DFT results

compound, symmetry, method, result
K₃Sr₂SbO₆, C2/m, r2SCAN meta-GGA, bulk modulus B0 69 GPa
PdIrSe₄, P2/m, r2SCAN+rVV10, net moment μ_net of the free-standing layer 0.99 μB per formula unit; layer height h from lowest to highest nucleus 2.72 Å; stacking period per layer in the parent crystal 4.97 Å; closest atomic contact between neighboring layers 2.92 Å